{"formula": "Li4Ba2As3P", "sg": "Amm2, orthorhombic", "xc": "LDA", "cell volume (20 atoms) [Å³]": 403.0, "volume per atom [Å³]": 20.15}
{"formula": "Sn7Sb", "sg": "I-42m, tetragonal", "xc": "PET-OMAD-S (machine-learned potential)", "cell volume [Å³]": 432.0, "number of atoms in the cell": 16}
{"formula": "Cs24O7Te4", "sg": "Pm, monoclinic", "xc": "r2SCAN+rVV10", "cell volume [Å³]": 1659, "number of formula units Z": 1}
{"formula": "A15 Mo3Al", "sg": "Pm-3n", "xc": "mBEEF", "cell volume [Å³]": 118.9, "number of formula units Z": 2, "volume per atom [Å³]": 14.86}
{"formula": "wolframite-type ScTaO4", "sg": "P2/c", "xc": "HSE06", "cell volume (12 atoms) [Å³]": 140.0}
{"formula": "ScSe", "sg": "P-6m2, hexagonal", "xc": "PET-OMAD-S (machine-learned potential)", "cell volume [Å³]": 39.61, "number of formula units Z": 1}
{"formula": "Pt31AuS32", "sg": "Immm, orthorhombic", "xc": "r²SCAN", "cell volume [Å³]": 2403, "number of formula units Z": 2}
{"formula": "ScReZn", "sg": "Cmcm, orthorhombic", "xc": "r²SCAN", "cell volume [Å³]": 399.8, "number of formula units Z": 8}